B2InO6Sc in No. 148, n-type carriers
functional: r²SCAN with spin–orbit coupling
Seebeck coefficient at 300 K and a carrier concentration of 1e+18 cm⁻³: -459 μV/K
Seebeck coefficient at 300 K and a carrier concentration of 1e+19 cm⁻³: -267 μV/K
Seebeck coefficient at 300 K and a carrier concentration of 1e+20 cm⁻³: -129 μV/K
Seebeck coefficient at 300 K and a carrier concentration of 1e+21 cm⁻³: -96 μV/K

Mg3N4W in No. 31, p-type carriers
functional: r²SCAN with spin–orbit coupling
Seebeck coefficient at 300 K and a carrier concentration of 1e+18 cm⁻³: 694 μV/K
Seebeck coefficient at 300 K and a carrier concentration of 1e+19 cm⁻³: 496 μV/K
Seebeck coefficient at 300 K and a carrier concentration of 1e+20 cm⁻³: 303 μV/K
Seebeck coefficient at 300 K and a carrier concentration of 1e+21 cm⁻³: 140 μV/K

LaSnSbO6 in P312, holes
functional: HSE06 with spin–orbit coupling
Seebeck coefficient at 300 K and a carrier concentration of 1e+18 cm⁻³: 769 μV/K
Seebeck coefficient at 300 K and a carrier concentration of 1e+19 cm⁻³: 571 μV/K
Seebeck coefficient at 300 K and a carrier concentration of 1e+20 cm⁻³: 374 μV/K
Seebeck coefficient at 300 K and a carrier concentration of 1e+21 cm⁻³: 184 μV/K

Zn2SiO4 in R-3, holes
functional: HSE06 with spin–orbit coupling
Seebeck coefficient at 300 K and a carrier concentration of 1e+18 cm⁻³: 651 μV/K
Seebeck coefficient at 300 K and a carrier concentration of 1e+19 cm⁻³: 454 μV/K
Seebeck coefficient at 300 K and a carrier concentration of 1e+20 cm⁻³: 262 μV/K
Seebeck coefficient at 300 K and a carrier concentration of 1e+21 cm⁻³: 113 μV/K

F7SrTa in No. 11, n-type carriers
functional: r²SCAN with spin–orbit coupling
remark: The electrons are so heavy that they may hop rather than move in bands, which the calculation assumes
Seebeck coefficient at 300 K and a carrier concentration of 1e+18 cm⁻³: -799 μV/K
Seebeck coefficient at 300 K and a carrier concentration of 1e+19 cm⁻³: -600 μV/K
Seebeck coefficient at 300 K and a carrier concentration of 1e+20 cm⁻³: -402 μV/K
Seebeck coefficient at 300 K and a carrier concentration of 1e+21 cm⁻³: -201 μV/K

GeHfTe in No. 129, p-type carriers
functional: r²SCAN with spin–orbit coupling
remark: The undoped crystal's own electrons and holes change the coefficient by 10 μV/K or more up to 10²¹ per cm³ at 300 K, up to 10²¹ at 600 K and up to 10²¹ at 900 K, and the second set's often at heavier doping and lower temperature too. Those values, of which some even have their sign reversed, hang on the overlap, and on giving electrons and holes the same relaxation time. r2SCAN can close a real gap. HSE06 gives these bands no gap
Seebeck coefficient at 300 K and a carrier concentration of 1e+20 cm⁻³: -4 μV/K

BrHK2O in No. 11, p-type carriers
functional: HSE06 with spin–orbit coupling
Seebeck coefficient at 300 K and a carrier concentration of 1e+18 cm⁻³: 633 μV/K
Seebeck coefficient at 300 K and a carrier concentration of 1e+19 cm⁻³: 435 μV/K
Seebeck coefficient at 300 K and a carrier concentration of 1e+20 cm⁻³: 245 μV/K

S3Sc2 in No. 12, n-type carriers
functional: HSE06 with spin–orbit coupling
Seebeck coefficient at 300 K and a carrier concentration of 1e+18 cm⁻³: -493 μV/K
Seebeck coefficient at 300 K and a carrier concentration of 1e+19 cm⁻³: -302 μV/K
Seebeck coefficient at 300 K and a carrier concentration of 1e+20 cm⁻³: -139 μV/K
Seebeck coefficient at 300 K and a carrier concentration of 1e+21 cm⁻³: -33 μV/K

Sr3SiO in Pnma, electrons
functional: r²SCAN with spin–orbit coupling
remark: The undoped crystal's own electrons and holes change the coefficient by 10 μV/K or more up to 10¹⁸ per cm³ at 600 K and up to 10¹⁹ at 900 K, and the second set's often at heavier doping and lower temperature too. Those values hang on the gap, and on giving electrons and holes the same relaxation time. r2SCAN usually makes a gap too narrow. HSE06 gives these bands a gap of 0.71 eV
Seebeck coefficient at 300 K and a carrier concentration of 1e+18 cm⁻³: -354 μV/K
Seebeck coefficient at 300 K and a carrier concentration of 1e+19 cm⁻³: -184 μV/K
Seebeck coefficient at 300 K and a carrier concentration of 1e+20 cm⁻³: -72 μV/K

TlSe-type InSe2Tl, p-type carriers
functional: HSE06 with spin–orbit coupling
Seebeck coefficient at 300 K and a carrier concentration of 1e+18 cm⁻³: 413 μV/K
Seebeck coefficient at 300 K and a carrier concentration of 1e+19 cm⁻³: 221 μV/K
Seebeck coefficient at 300 K and a carrier concentration of 1e+20 cm⁻³: 70 μV/K

BiSeTe in No. 12, n-type carriers
functional: r²SCAN with spin–orbit coupling
remark: The undoped crystal's own electrons and holes change the coefficient by 10 μV/K or more up to 10¹⁸ per cm³ at 300 K, up to 10¹⁹ at 600 K and up to 10²⁰ at 900 K, and the second set's often at heavier doping and lower temperature too. Those values hang on the gap, and on giving electrons and holes the same relaxation time. r2SCAN usually makes a gap too narrow. HSE06 gives these bands a gap of 0.33 eV
Seebeck coefficient at 300 K and a carrier concentration of 1e+18 cm⁻³: -444 μV/K
Seebeck coefficient at 300 K and a carrier concentration of 1e+19 cm⁻³: -275 μV/K
Seebeck coefficient at 300 K and a carrier concentration of 1e+20 cm⁻³: -148 μV/K
Seebeck coefficient at 300 K and a carrier concentration of 1e+21 cm⁻³: -46 μV/K

Al2GeN4Zn in No. 121, p-type carriers
functional: r²SCAN with spin–orbit coupling
Seebeck coefficient at 300 K and a carrier concentration of 1e+18 cm⁻³: 660 μV/K
Seebeck coefficient at 300 K and a carrier concentration of 1e+19 cm⁻³: 462 μV/K
Seebeck coefficient at 300 K and a carrier concentration of 1e+20 cm⁻³: 271 μV/K
Seebeck coefficient at 300 K and a carrier concentration of 1e+21 cm⁻³: 127 μV/K

PtSe2 in No. 166, n-type carriers
functional: HSE06 with spin–orbit coupling
Seebeck coefficient at 300 K and a carrier concentration of 1e+18 cm⁻³: -566 μV/K
Seebeck coefficient at 300 K and a carrier concentration of 1e+19 cm⁻³: -369 μV/K
Seebeck coefficient at 300 K and a carrier concentration of 1e+20 cm⁻³: -187 μV/K
Seebeck coefficient at 300 K and a carrier concentration of 1e+21 cm⁻³: -58 μV/K

CN4Sr4 in No. 62, n-type carriers
functional: r²SCAN with spin–orbit coupling
Seebeck coefficient at 300 K and a carrier concentration of 1e+18 cm⁻³: -395 μV/K
Seebeck coefficient at 300 K and a carrier concentration of 1e+19 cm⁻³: -206 μV/K
Seebeck coefficient at 300 K and a carrier concentration of 1e+20 cm⁻³: -67 μV/K

Cu3PS4 in I-42m, electrons
functional: r²SCAN with spin–orbit coupling
remark: The undoped crystal's own electrons and holes change the coefficient by 10 μV/K or more up to 10¹⁸ per cm³ at 900 K, and the second set's often at heavier doping and lower temperature too. Those values hang on the gap, and on giving electrons and holes the same relaxation time. r2SCAN usually makes a gap too narrow. HSE06 gives these bands a gap of 2.11 eV
Seebeck coefficient at 300 K and a carrier concentration of 1e+18 cm⁻³: -503 μV/K
Seebeck coefficient at 300 K and a carrier concentration of 1e+19 cm⁻³: -308 μV/K
Seebeck coefficient at 300 K and a carrier concentration of 1e+20 cm⁻³: -136 μV/K
Seebeck coefficient at 300 K and a carrier concentration of 1e+21 cm⁻³: -55 μV/K

Rb3(CO3)F in R-3c, holes
functional: r²SCAN with spin–orbit coupling
remark: The holes are so heavy that they may hop rather than move in bands, which the calculation assumes
Seebeck coefficient at 300 K and a carrier concentration of 1e+18 cm⁻³: 715 μV/K
Seebeck coefficient at 300 K and a carrier concentration of 1e+19 cm⁻³: 517 μV/K
Seebeck coefficient at 300 K and a carrier concentration of 1e+20 cm⁻³: 319 μV/K
Seebeck coefficient at 300 K and a carrier concentration of 1e+21 cm⁻³: 127 μV/K

ordered Hg0.5Zn0.5Te in No. 31, p-type carriers
functional: r²SCAN with spin–orbit coupling
remark: The undoped crystal's own electrons and holes change the coefficient by 10 μV/K or more up to 10¹⁸ per cm³ at 600 K and up to 10¹⁹ at 900 K, and the second set's often at heavier doping and lower temperature too. Those values, of which some even have their sign reversed, hang on the gap, and on giving electrons and holes the same relaxation time. r2SCAN usually makes a gap too narrow. HSE06 gives these bands a gap of 0.69 eV
Seebeck coefficient at 300 K and a carrier concentration of 1e+18 cm⁻³: 390 μV/K
Seebeck coefficient at 300 K and a carrier concentration of 1e+19 cm⁻³: 217 μV/K
Seebeck coefficient at 300 K and a carrier concentration of 1e+20 cm⁻³: 96 μV/K
Seebeck coefficient at 300 K and a carrier concentration of 1e+21 cm⁻³: 22 μV/K

pyrite-type RuSe2, n-type carriers
functional: HSE06 with spin–orbit coupling
Seebeck coefficient at 300 K and a carrier concentration of 1e+18 cm⁻³: -354 μV/K
Seebeck coefficient at 300 K and a carrier concentration of 1e+19 cm⁻³: -170 μV/K
Seebeck coefficient at 300 K and a carrier concentration of 1e+20 cm⁻³: -49 μV/K

S4SrY2 in No. 62, n-type carriers
functional: HSE06 with spin–orbit coupling
Seebeck coefficient at 300 K and a carrier concentration of 1e+18 cm⁻³: -428 μV/K
Seebeck coefficient at 300 K and a carrier concentration of 1e+19 cm⁻³: -236 μV/K
Seebeck coefficient at 300 K and a carrier concentration of 1e+20 cm⁻³: -83 μV/K

SrTa4O11 in P6322, holes
functional: HSE06 with spin–orbit coupling
Seebeck coefficient at 300 K and a carrier concentration of 1e+18 cm⁻³: 548 μV/K
Seebeck coefficient at 300 K and a carrier concentration of 1e+19 cm⁻³: 353 μV/K
Seebeck coefficient at 300 K and a carrier concentration of 1e+20 cm⁻³: 184 μV/K
Seebeck coefficient at 300 K and a carrier concentration of 1e+21 cm⁻³: 102 μV/K

GaGeO3 in No. 162, p-type carriers
functional: r²SCAN with spin–orbit coupling
Seebeck coefficient at 300 K and a carrier concentration of 1e+18 cm⁻³: 580 μV/K
Seebeck coefficient at 300 K and a carrier concentration of 1e+19 cm⁻³: 383 μV/K
Seebeck coefficient at 300 K and a carrier concentration of 1e+20 cm⁻³: 198 μV/K
Seebeck coefficient at 300 K and a carrier concentration of 1e+21 cm⁻³: 85 μV/K

As3BiGa4 in No. 38, n-type carriers
functional: r²SCAN with spin–orbit coupling
remark: The undoped crystal's own electrons and holes change the coefficient by 10 μV/K or more up to 10¹⁹ per cm³ at 300 K, up to 10¹⁹ at 600 K and up to 10²⁰ at 900 K, and the second set's often at heavier doping and lower temperature too. Those values hang on the overlap, and on giving electrons and holes the same relaxation time. r2SCAN can close a real gap. HSE06 gives these bands a gap of 0.04 eV
Seebeck coefficient at 300 K and a carrier concentration of 1e+18 cm⁻³: -3 μV/K
Seebeck coefficient at 300 K and a carrier concentration of 1e+19 cm⁻³: -63 μV/K
Seebeck coefficient at 300 K and a carrier concentration of 1e+20 cm⁻³: -66 μV/K

Al5O3N3 in Pmm2, holes
functional: r²SCAN with spin–orbit coupling
Seebeck coefficient at 300 K and a carrier concentration of 1e+18 cm⁻³: 730 μV/K
Seebeck coefficient at 300 K and a carrier concentration of 1e+19 cm⁻³: 531 μV/K
Seebeck coefficient at 300 K and a carrier concentration of 1e+20 cm⁻³: 331 μV/K
Seebeck coefficient at 300 K and a carrier concentration of 1e+21 cm⁻³: 121 μV/K

C7H5KOS in C2/c, electrons
functional: r²SCAN with spin–orbit coupling
Seebeck coefficient at 300 K and a carrier concentration of 1e+18 cm⁻³: -569 μV/K
Seebeck coefficient at 300 K and a carrier concentration of 1e+19 cm⁻³: -372 μV/K
Seebeck coefficient at 300 K and a carrier concentration of 1e+20 cm⁻³: -181 μV/K
Seebeck coefficient at 300 K and a carrier concentration of 1e+21 cm⁻³: -60 μV/K